Simulation summary

- CuBSeS (Cc), temperature: 300, bands: hse06, carriers: holes, doping: 19: strained cells' levels (r²SCAN, without spin-orbit coupling) hole deformation potential 1.7 eV
- Mg3P2 (P-3m1), temperature: 300, carriers: holes, doping: 19: r²SCAN hole deformation potential 3.9 eV, ε_inf specified in the AMSET settings 7.8, static dielectric constant used in AMSET 20.4, effective PO phonon energy ħω_PO 39 meV, longitudinal modulus used as AMSET input 106 GPa